First-principles data

Cs2Cu4TiMoTe4Se4 [C2]
functional: r2SCAN
unit cell volume (32 atoms): 1060 Å³
volume per atom: 33.11 Å³

Ca8Ga2Si [C2/m]
functional: r2SCAN
cell volume (Z = 2): 666.2 Å³
volume per atom: 30.28 Å³

Sc4CuRuAg4 [Cmmm]
functional: HSE06
unit-cell volume: 360.6 Å³
number of atoms in the cell: 20

HgZn3Se4 [P3m1]
functional: HSE06
conventional cell volume: 197.3 Å³
number of formula units Z: 1
volume per atom: 24.67 Å³

La4AgAl [P4/mmm]
functional: PBEsol
unit-cell volume (6 atoms): 169.2 Å³

CaMgF4 [P4/mmm]
functional: PET-MAD-S 1.6 (machine-learned potential)
cell volume: 70.14 Å³
number of atoms in the cell: 6

ZrTiN2 [P-3m1]
functional: r2SCAN
unit-cell volume: 86.39 Å³
number of atoms in the cell: 8

2H-ScCuO2 [P63/mmc]
functional: CHGNet 0.3.0+D3(BJ) (machine-learned potential)
unit-cell volume (8 atoms): 101.2 Å³
volume per atom: 12.65 Å³

Ba3Sr3Ag4Te14 [P63/m]
functional: r2SCAN+rVV10
unit cell volume: 1608 Å³
number of formula units Z: 2

Sr3MoO6 [C2/m]
functional: LDA
volume of the unit cell: 282.8 Å³
number of atoms in the cell: 20

FeCrO2Br2 [Pmm2]
functional: r2SCAN+U+rVV10
unit cell volume: 106.4 Å³
number of atoms in the cell: 6

MgGa2Se2Br2 [R-3m]
functional: r2SCAN+rVV10
volume of the unit cell (hexagonal axes, 21 atoms): 534.7 Å³